Q: What does HSE give for La2CuSbS5 (Ima2)?
A: The ΔH_f is -1.50 eV/atom.